Simulation summary

Task: estimate the HSE06 result for Fr3GaO3 [C2/m].
Answer: theoretical least direct gap 3.54 eV, theoretical band gap with spin-orbit coupling 3.50 eV and theoretical least direct gap with spin-orbit coupling 3.53 eV

Q: What does r2SCAN+rVV10 give for Tl2PmDyS4 [P2/m] (remark: 4f levels left out)?
A: The energy above hull is 3 meV/atom, the density is 6.63 g/cm³ and the formation energy with spin-orbit coupling is -1.678 eV/atom.

Q: What does r2SCAN give for CoRu3(10-10) surface [P-6m2] (terminated by 2 Ru, with CoRu beneath)?
A: The work function is 4.62 eV.

Task: estimate the r2SCAN+rVV10 result for C10H12Cl4CoN2 [P-1].
Answer: electrons per atom (filled shells, N 2p) 2.8, band centre from the valence band top (filled shells, N 2p) -7.27 eV, electrons per atom (filled shells, H 1s) 0.6, band centre from the valence band top (filled shells, H 1s) -6.97 eV, electrons per atom (filled shells, Co 3d) 7.3 and band centre from the valence band top (filled shells, Co 3d) -2.09 eV